- barium bromate (Ba(BrO$_{3}$)$_{2}$) (space group Fdd2): DFT (r2SCAN) highest Γ-point phonon frequency without LO–TO splitting 839 1/cm, intensity of the strongest IR band in the 770–1250 cm⁻¹ region relative to the total IR intensity at all frequencies 16 %, integrated molar absorption coefficient of the strongest IR line from 770 to 1250 cm⁻¹ 496 km/mol per formula unit, ΣI_IR/V (770–1250 cm⁻¹) 8.18 km/mol per Å³, frequency of the strongest IR mode between 770 and 1250 cm⁻¹ 788 1/cm
- Ge(OH)Br (space group P$\bar{1}$): r²SCAN+rVV10 highest Γ-point phonon frequency without LO–TO splitting 3484 1/cm, position of the strongest Raman peak between 120 and 400 cm⁻¹ 177 1/cm, Raman scattering efficiency of the strongest peak in the 120–400 cm⁻¹ range 1192.3 10⁻⁹ per cm and steradian, area of the most intense Raman band in the 120–400 cm⁻¹ range as a percentage of the full-spectrum area 35 %, differential Raman cross-section per unit volume summed over all non-LO lines between 120 and 400 cm⁻¹ 1575.3 10⁻⁹ per cm and steradian
- xenotime-type scandium(III) phosphate: DFT (r2SCAN) highest Γ-point phonon frequency without LO–TO splitting 1086 1/cm, intensity of the strongest IR band in the 770–1250 cm⁻¹ region relative to the total IR intensity at all frequencies 39 %, integrated molar absorption coefficient of the strongest IR line from 770 to 1250 cm⁻¹ 2280 km/mol per formula unit, ΣI_IR/V (770–1250 cm⁻¹) 54.96 km/mol per Å³, frequency of the strongest IR mode between 770 and 1250 cm⁻¹ 992 1/cm
- Ni2Pd3Cu (space group P-3m1): DFT (r2SCAN) highest Γ-point phonon frequency without LO–TO splitting 243 1/cm
- SiTe (space group Cmc21): optB86b-vdW highest Γ-point phonon frequency without LO–TO splitting 499 1/cm